formula & system & functional & remark & site-to-site standard deviation of the vertical transition level (0 → -1) relative to the valence band maximum [eV] \\
\hline
amorphous Ga2O3 & interstitial Cl & HSE06 & this method missed its lab check; a learned potential made the glass & 0.39 \\